At the r2SCAN level, Ga15Sn8NbO32 [P1] shows a magnetic moment per formula unit of 0.00 μB.
At the r²SCAN+rVV10 level, Cu2Hg2O5 [P2/c] shows a magnetic moment per formula unit of 0.00 μB.
According to HSE06, Mn4C5 [I4/m] (remark: another spin order may be lower) has a magnetic moment per formula unit of 8.17 μB.
At the HSE06 level, ZnGa2GeN4 [I-42m] shows a magnetic moment per formula unit of 0.00 μB.
At the r²SCAN+U level, Sr10CuFe4O20 [I4/m] shows a magnetic moment per formula unit of 13.00 μB.
According to PBEsol, MnFeCoNi5 [Pmm2] (remark: another spin order may be lower) has a magnetic moment per formula unit of 10.29 μB.
According to PBEsol, TaTi2MoCN3 [P3m1] (remark: another spin order may be lower) has a magnetic moment per formula unit of 1.09 μB.
At the r²SCAN+U level, MgV4O5 [I4/m] shows a magnetic moment per formula unit of 0.00 μB.
At the r2SCAN level, Tl2La2GeSiO8 [P21] shows a magnetic moment per formula unit of 0.00 μB.
At the r2SCAN level, Sr3RhSn3 [Imm2] shows a magnetic moment per formula unit of 0.00 μB.
According to optB86b-vdW, GeS (germanium monosulfide) [P63mc] has a magnetic moment per formula unit of 0.00 μB.
At the revTPSS level, CoMn [Pm-3m] shows a magnetic moment per formula unit of 4.06 μB.
At the r²SCAN+rVV10 level, CsCu2TaSe4 [Ama2] shows a magnetic moment per formula unit of 0.00 μB.
At the HSE06 level, CuMg2InSe4 [Pmn21] shows a magnetic moment per formula unit of 0.00 μB.
At the r²SCAN+rVV10 level, NaLi2Ti8Ga9 [P4/nmm] shows a magnetic moment per formula unit of 0.00 μB.
According to r2SCAN, CuV4O11 [Cm] has a magnetic moment per formula unit of 0.99 μB.
At the r²SCAN+rVV10 level, Ac2CoSi [R3m] (remark: the magnetic order is undecided) shows a magnetic moment per formula unit of 0.63 μB.
At the PBE level, LuV6Si6 [P6/mmm] shows a magnetic moment per formula unit of 0.00 μB.
At the r²SCAN+rVV10 level, RbRuOF4 [P21/m] shows a magnetic moment per formula unit of 0.00 μB.
According to r2SCAN, Hf3Al2 [P4/mbm] has a magnetic moment per formula unit of 0.00 μB.
According to r2SCAN, YNiBiO [P4/nmm] (remark: the magnetic order is undecided) has a magnetic moment per formula unit of 0.62 μB.
According to r2SCAN, orthorhombic MnFeP has a magnetic moment per formula unit of 4.0 μB.
At the r²SCAN+U level, Cs2TlNiF6 [R-3m] shows a magnetic moment per formula unit of 0.00 μB.
At the r2SCAN level, Na2MnVF7 [Imma] (remark: another spin order may be lower) shows a magnetic moment per formula unit of 7.00 μB.